We ran r2SCAN shifted to the HSE06 gap on Ag3 As1 S4 in #121 and found that its long-wavelength refractive index is 2.70, its high-frequency dielectric constant ε∞ is 7.28, its n at 589 nm is 3.15, its birefringence in the long-wavelength limit is 0.032, its optical birefringence at 589 nm is 0.095 and its E_onset (direct absorption, α = 1/μm) is 1.54 eV.
When KCmTe2 in #166 is calculated with r2SCAN+rVV10 shifted to the HSE06 gap, the long-wavelength refractive index is 2.56, the high-frequency dielectric constant ε∞ is 6.54, the n at 589 nm is 2.97, the birefringence in the long-wavelength limit is 0.222, the optical birefringence at 589 nm is 0.558 and the E_onset (direct absorption, α = 1/μm) is 2.11 eV.
When CaMg2MnS4 in I4/mmm is calculated with r2SCAN shifted to the HSE06 gap, the long-wavelength refractive index is 2.30, the high-frequency dielectric constant ε∞ is 5.27, the n at 589 nm is 2.39, the birefringence in the long-wavelength limit is 0.027, the optical birefringence at 589 nm is 0.040 and the constringence is 19.
When Li6Sr3Nb2O11 in Pmma is calculated with r2SCAN shifted to the HSE06 gap, the long-wavelength refractive index is 1.90, the high-frequency dielectric constant ε∞ is 3.60, the n at 589 nm is 1.93, the birefringence in the long-wavelength limit is 0.030, the optical birefringence at 589 nm is 0.033 and the constringence is 36.
We ran r2SCAN+U shifted to the HSE06 gap on AlCrMoO6 in P42nm and found that its long-wavelength refractive index is 2.47, its high-frequency dielectric constant ε∞ is 6.09, its n at 589 nm is 2.71, its birefringence in the long-wavelength limit is 0.096, its optical birefringence at 589 nm is 0.029 and its E_onset (direct absorption, α = 1/μm) is 2.32 eV.
We ran r2SCAN shifted to the HSE06 gap on Bi2 Ga1 O7 Ta1 in #74 and found that its long-wavelength refractive index is 2.39, its high-frequency dielectric constant ε∞ is 5.71, its n at 589 nm is 2.49, its birefringence in the long-wavelength limit is 0.099, its optical birefringence at 589 nm is 0.121 and its constringence is 19.
When At1 F1 Hg1 in #2 is calculated with r2SCAN+rVV10 shifted to the HSE06 gap, the long-wavelength refractive index is 2.35, the high-frequency dielectric constant ε∞ is 5.54, the n at 589 nm is 2.59, the birefringence in the long-wavelength limit is 0.700, the optical birefringence at 589 nm is 1.128 and the E_onset (direct absorption, α = 1/μm) is 1.53 eV.
We ran r2SCAN+rVV10 shifted to the HSE06 gap on Ce3 Na1 Rb3 Se8 in #166 and found that its long-wavelength refractive index is 2.44, its high-frequency dielectric constant ε∞ is 5.93, its n at 589 nm is 3.07, its birefringence in the long-wavelength limit is 0.309, its optical birefringence at 589 nm is 0.656 and its E_onset (direct absorption, α = 1/μm) is 1.69 eV.
When O6 Pd1 Sr2 Ti1 in #14 is calculated with r2SCAN shifted to the HSE06 gap, the long-wavelength refractive index is 2.52, the high-frequency dielectric constant ε∞ is 6.35, the n at 589 nm is 2.77, the birefringence in the long-wavelength limit is 0.015, the optical birefringence at 589 nm is 0.023 and the E_onset (direct absorption, α = 1/μm) is 2.46 eV.
When NH4SbCl6 in C2/c is calculated with r2SCAN+rVV10 shifted to the HSE06 gap, the long-wavelength refractive index is 1.84, the high-frequency dielectric constant ε∞ is 3.38, the n at 589 nm is 1.89, the birefringence in the long-wavelength limit is 0.022, the optical birefringence at 589 nm is 0.030 and the constringence is 20.
We ran r2SCAN+rVV10 shifted to the HSE06 gap on C12H11Cl2HgNOS in #2 and found that its long-wavelength refractive index is 1.87, its high-frequency dielectric constant ε∞ is 3.49, its n at 589 nm is 1.93, its birefringence in the long-wavelength limit is 0.243, its optical birefringence at 589 nm is 0.281 and its constringence is 19.
When Cl1 Cu1 Dy1 O6 Te2 in #14 is calculated with r2SCAN shifted to the HSE06 gap, the long-wavelength refractive index is 1.92, the high-frequency dielectric constant ε∞ is 3.68, the n at 589 nm is 1.96, the birefringence in the long-wavelength limit is 0.162, the optical birefringence at 589 nm is 0.181 and the constringence is 32.
When Dy1 O8 Pm1 V2 in #119 is calculated with r2SCAN shifted to the HSE06 gap, the long-wavelength refractive index is 2.02, the high-frequency dielectric constant ε∞ is 4.09, the n at 589 nm is 2.07, the birefringence in the long-wavelength limit is 0.166, the optical birefringence at 589 nm is 0.181 and the constringence is 29.
When Ce1 Ga1 Se2 in #11 is calculated with r2SCAN shifted to the HSE06 gap, the long-wavelength refractive index is 2.97, the high-frequency dielectric constant ε∞ is 8.81, the n at 589 nm is 3.27, the birefringence in the long-wavelength limit is 0.189, the optical birefringence at 589 nm is 0.314 and the E_onset (direct absorption, α = 1/μm) is 2.31 eV.
When I6 Sb1 Sr1 Tl1 in #149 is calculated with r2SCAN shifted to the HSE06 gap+SOC, the long-wavelength refractive index is 2.35, the high-frequency dielectric constant ε∞ is 5.54, the n at 589 nm is 2.70, the birefringence in the long-wavelength limit is 0.009, the optical birefringence at 589 nm is 0.003 and the E_onset (direct absorption, α = 1/μm) is 2.33 eV.
When Ag2 F8 Sc1 Sr1 in #2 is calculated with r2SCAN shifted to the HSE06 gap, the long-wavelength refractive index is 2.58, the high-frequency dielectric constant ε∞ is 6.66, the n at 589 nm is 1.46, the birefringence in the long-wavelength limit is 2.202, the optical birefringence at 589 nm is 0.699 and the E_onset (direct absorption, α = 1/μm) is 0.70 eV.
We ran r2SCAN shifted to the HSE06 gap on Ag1 Cs2 F4 in #64 and found that its long-wavelength refractive index is 1.73, its high-frequency dielectric constant ε∞ is 2.98, its n at 589 nm is 1.87, its birefringence in the long-wavelength limit is 0.130, its optical birefringence at 589 nm is 0.298 and its E_onset (direct absorption, α = 1/μm) is 2.88 eV.
When I1 O6 Rb1 Ti1 in #149 is calculated with r2SCAN shifted to the HSE06 gap, the long-wavelength refractive index is 1.83, the high-frequency dielectric constant ε∞ is 3.33, the n at 589 nm is 1.87, the birefringence in the long-wavelength limit is 0.129, the optical birefringence at 589 nm is 0.147 and the constringence is 27.
When C30H38O6 in #2 is calculated with r2SCAN+rVV10 shifted to the HSE06 gap, the long-wavelength refractive index is 1.79, the high-frequency dielectric constant ε∞ is 3.21, the n at 589 nm is 1.93, the birefringence in the long-wavelength limit is 0.545, the optical birefringence at 589 nm is 0.831 and the E_onset (direct absorption, α = 1/μm) is 2.82 eV.
We ran r2SCAN+rVV10 shifted to the HSE06 gap on Cs2 Ni1 P2 in #63 and found that its long-wavelength refractive index is 2.57, its high-frequency dielectric constant ε∞ is 6.60, its n at 589 nm is 3.13, its birefringence in the long-wavelength limit is 0.341, its optical birefringence at 589 nm is 0.777 and its E_onset (direct absorption, α = 1/μm) is 2.02 eV.
We ran r2SCAN shifted to the HSE06 gap+SOC on Ag2 Bi2 Cs1 Rb3 in #6 and found that its long-wavelength refractive index is 2.80, its high-frequency dielectric constant ε∞ is 7.82, its n at 589 nm is 3.88, its birefringence in the long-wavelength limit is 0.506, its optical birefringence at 589 nm is 1.582 and its E_onset (direct absorption, α = 1/μm) is 1.45 eV.
We ran r2SCAN shifted to the HSE06 gap on TlHgScF6 in P312 and found that its long-wavelength refractive index is 1.61, its high-frequency dielectric constant ε∞ is 2.60, its n at 589 nm is 1.64, its birefringence in the long-wavelength limit is 0.028, its optical birefringence at 589 nm is 0.029 and its constringence is 33.
We ran r2SCAN shifted to the HSE06 gap on Cd1 O4 P1 Rb1 in #11 and found that its long-wavelength refractive index is 1.64, its high-frequency dielectric constant ε∞ is 2.69, its n at 589 nm is 1.66, its birefringence in the long-wavelength limit is 0.036, its optical birefringence at 589 nm is 0.038 and its constringence is 60.
When Nb1 O4 Sn1 in #8 is calculated with r2SCAN shifted to the HSE06 gap, the long-wavelength refractive index is 2.33, the high-frequency dielectric constant ε∞ is 5.44, the n at 589 nm is 2.49, the birefringence in the long-wavelength limit is 0.034, the optical birefringence at 589 nm is 0.039 and the E_onset (direct absorption, α = 1/μm) is 2.34 eV.
We ran r2SCAN shifted to the HSE06 gap on Ce3 Na4 Np1 S8 in #166 and found that its long-wavelength refractive index is 2.22, its high-frequency dielectric constant ε∞ is 4.95, its n at 589 nm is 2.49, its birefringence in the long-wavelength limit is 0.207, its optical birefringence at 589 nm is 0.435 and its E_onset (direct absorption, α = 1/μm) is 2.05 eV.
We ran r2SCAN+rVV10 shifted to the HSE06 gap on Pb2CeF8 in C2/m and found that its long-wavelength refractive index is 1.88, its high-frequency dielectric constant ε∞ is 3.54, its n at 589 nm is 1.97, its birefringence in the long-wavelength limit is 0.057, its optical birefringence at 589 nm is 0.095 and its E_onset (direct absorption, α = 1/μm) is 2.84 eV.
When Ba2 Be1 S5 U1 in #36 is calculated with r2SCAN+rVV10 shifted to the HSE06 gap, the long-wavelength refractive index is 2.29, the high-frequency dielectric constant ε∞ is 5.26, the n at 589 nm is 2.55, the birefringence in the long-wavelength limit is 0.226 and the E_onset (direct absorption, α = 1/μm) is 2.02 eV.
When AlH2P3O10·2H2O in P2/c is calculated with r2SCAN+rVV10 shifted to the HSE06 gap, the long-wavelength refractive index is 1.53, the high-frequency dielectric constant ε∞ is 2.35, the n at 589 nm is 1.54, the birefringence in the long-wavelength limit is 0.035, the optical birefringence at 589 nm is 0.036 and the constringence is 94.
When Cl5 Ga1 Mn1 in #15 is calculated with r2SCAN+U+rVV10 shifted to the HSE06 gap, the long-wavelength refractive index is 1.77, the high-frequency dielectric constant ε∞ is 3.12, the n at 589 nm is 1.80, the birefringence in the long-wavelength limit is 0.046, the optical birefringence at 589 nm is 0.051 and the constringence is 34.
When Sr2YBiCu2O7 in Ima2 is calculated with r2SCAN shifted to the HSE06 gap, the long-wavelength refractive index is 2.37, the high-frequency dielectric constant ε∞ is 5.59, the n at 589 nm is 2.76, the birefringence in the long-wavelength limit is 0.234, the optical birefringence at 589 nm is 0.368 and the E_onset (direct absorption, α = 1/μm) is 2.19 eV.
We ran r2SCAN+rVV10 shifted to the HSE06 gap on Np2 Te6 Tl3 Y1 in #12 and found that its long-wavelength refractive index is 2.92, its high-frequency dielectric constant ε∞ is 8.55, its n at 589 nm is 3.75, its birefringence in the long-wavelength limit is 0.109, its optical birefringence at 589 nm is 1.127 and its E_onset (direct absorption, α = 1/μm) is 2.04 eV.
We ran r2SCAN+rVV10 shifted to the HSE06 gap on MoO2F2 in Pmc21 and found that its long-wavelength refractive index is 1.73, its high-frequency dielectric constant ε∞ is 2.98, its n at 589 nm is 1.77, its birefringence in the long-wavelength limit is 0.184, its optical birefringence at 589 nm is 0.209 and its constringence is 24.